crystal & symmetry & functional & crystal density [g/cc] & E$_{hull}$ (compound itself excluded from the hull) [meV atom⁻¹] & crystal binding energy relative to isolated atoms [eV/atom] \\
\hline
Na$_{2}$CdSe$_{2}$ & Ibam, #72 & r2SCAN+rVV10 & 4.10 & 38 & 2.83 \\